crystal & symmetry & case & method & remark & result & lab value \\
\hline
Ca1 I2 N2 Sr3 & Cm, monoclinic & - & HSE06 & - & mean atomic volume 25.9 Å^3/atom & - \\
Co1 Cr1 Mo1 & Imma, orthorhombic & - & r²SCAN & - & dip position in the reflection spectrum 470 nm; minimum reflectance of the dip 60 % & - \\
Ac3 Ag1 Co2 O9 & Cc, monoclinic & - & r2SCAN+U shifted to the HSE06 gap & - & theoretical onset–gap separation (E_onset − E_gap) 0.09 eV; direct-transition absorption onset at α = 10 × 10⁴ cm⁻¹ 2.00 eV; direct absorption coefficient at 589 nm 18 per μm; ideal solar cell efficiency for a 0.5 μm thick absorber with direct absorption only 28.0 % & - \\
α-MnAs & P6₃/mmc, hexagonal & - & AM05 & in its own antiferromagnetic order & magnetization M 0.00 μB/atom & saturation moment per atom = 1.7 μB (NiAs type, 0 K) \\
CaMg4Te5 & I-4 & - & r2SCAN+rVV10 & - & mean atomic volume 35.2 Å^3/atom & - \\
α-FeSO4 & Cmcm & - & r2SCAN+U shifted to the HSE06 gap & - & index of refraction along a at a wavelength of 589 nm 1.72; n (E ∥ b, λ = 589 nm) 1.74; index of refraction along c at a wavelength of 589 nm 1.74 & - \\
Cu1 Ga1 Mg1 & Imma, orthorhombic & - & r²SCAN & - & mean atomic volume 15.4 Å^3/atom & - \\
Ag3 Ba1 Mg2 & P6/mmm, hexagonal & - & WC & - & mean atomic volume 23.3 Å^3/atom & - \\
Bi7 Ni1 Zr3 & Pnma, orthorhombic & - & r²SCAN & - & bulk modulus B_0 81 GPa & - \\
Bi17 O33 W3 & P1, triclinic & - & r2SCAN+U shifted to the HSE06 gap & - & theoretical onset–gap separation (E_onset − E_gap) 0.30 eV; direct absorption coefficient at 589 nm 7.0 per μm; ideal solar cell efficiency for a 0.5 μm thick absorber with direct absorption only 27.2 % & - \\
Mo1 O6 Po1 Zn1 & P2₁2₁2, orthorhombic & - & r2SCAN+rVV10 & - & energy above the convex hull 32 meV/atom; cohesive energy of the solid 4.73 eV/atom; calculated density 6.62 g/cc; formation energy with SOC -1.641 eV/atom & - \\
TaWCr2 & Fm-3m & - & r²SCAN & - & orbital-resolved DOS at E_F for Ta 5d (eV⁻¹ per Ta atom) 0.18; orbital-resolved DOS at E_F for W 5d (eV⁻¹ per W atom) 0.23; orbital-resolved DOS at E_F for Cr 3d (eV⁻¹ per Cr atom) 0.77 & - \\
Ti2RhIr & Cmmm & - & r²SCAN & - & 400–700 nm absorption cross section per volume of a sphere in water in the small-particle limit 9.7 μm²/μm³; 700–1350 nm absorption cross section per volume of a sphere in water in the small-particle limit 4.9 μm²/μm³ & - \\
TbMg₂ Laves phase (112̄3) & - & - & r²SCAN & - & surface energy γ 1.02 J m⁻² & - \\
TiZnAl2 & I4/mmm & - & PBEsol & without LO-TO splitting & top zone-centre optical mode 327 cm-1 & - \\
Cl5 Co1 Pb1 Tl1 & C2/c, monoclinic & - & r2SCAN+U+rVV10 & - & m*_DOS (electrons) 16 m0; conduction band effective density of states N_c at 300 K 1.7e+21 cm^-3; spacing of the two lowest conduction bands in the spin channel of the CBM 0.00 eV; effective mass (holes) 3.7 m0; hole DOS effective mass 5.6 m0; 300 K effective density of valence-band states N_V 3.3e+20 cm^-3 & - \\
BaSrZn2Sn2 & P-3m1 & - & PBEsol & doubtful & phonon resistivity ρ_ph perpendicular to c at T = 300 K 74.80 μΩ-cm; phonon-limited resistivity along the c axis at 300 K 468.9 μΩ-cm; electron-phonon coupling parameter 0.304; electron MFP at 300 K 18.41 nm & - \\
C2 Ga2 Nb3 V1 & P3m1, trigonal & - & SevenNet-0 (machine-learned potential) & - & enthalpy of formation -0.54 eV/atom & - \\
F2 O6 Sb2 Ti1 & P3̄, trigonal & - & rVV10 & - & lowest q = 0 optical phonon frequency ν_opt (minus sign if imaginary) 71.78 cm-1 & - \\
chalcopyrite ZnGeSb₂ & - & - & HSE06 with spin–orbit coupling & - & Seebeck coefficient S of the undoped material at 300 K -236 μV/K; Seebeck coefficient S of the undoped material at 600 K -160 μV/K; Seebeck coefficient S of the undoped material at 900 K -130 μV/K & - \\
rock salt NaF & Fm3̄m, cubic & -1.5% biaxial strain in the (111) plane & LDA & - & strain energy 2.281 meV/atom; average in-plane stress (σ_xx + σ_yy)/2 (tensile > 0) -1.656 GPa & - \\
Ti5Ir4In & P4/mmm & - & r²SCAN & - & electric field gradient V_zz at In -12.4 ×10²¹ V/m²; EFG asymmetry (In) 0.00; In NQCC (absolute value) 232 MHz; highest In NQR frequency 38.7 MHz & - \\
C4 O1 Zr5 & R3̄m, rhombohedral & - & r²SCAN & - & elastic shear modulus 154 GPa; Young's modulus of elasticity 375 GPa & - \\
WSi/ZrO₂ & - & - & r2SCAN with HSE06 band edges & a learned potential made the glass; doubtful & Schottky barrier Φ_p 3.82 eV & - \\